amorphous MgO–Al2O3–SiO2 (62.5 mol% MgO, 25 mol% Al2O3, 12.5 mol% SiO2) was studied in r2SCAN+rVV10 (remark: a learned potential made the glass), where its mass density ρm equals 2.99 g/cm^3.

Cu5SeS3 in R3m was studied in r²SCAN, where its crystallographic density Dx equals 5.37 g/cm^3, its formation energy with respect to competing phases equals 5 meV atom⁻¹, its cohesive energy equals 3.68 eV atom⁻¹ and its electronic density of states at the Fermi level N(EF) equals 0.59 per eV per atom.

amorphous Ta2O5–TiO2–SiO2 (37 mol% Ta2O5, 49.3 mol% TiO2, 13.7 mol% SiO2) was studied in r2SCAN+rVV10 (remark: a learned potential made the glass), where its mass density ρm equals 6.07 g/cm^3.

Within rev-vdW-DF2, (SF3)(BF4) (trifluorosulfonium tetrafluoroborate) in Pnma is found to have a crystallographic density Dx of 2.45 g/cm^3 and a formation energy with respect to competing phases of -47 meV atom⁻¹.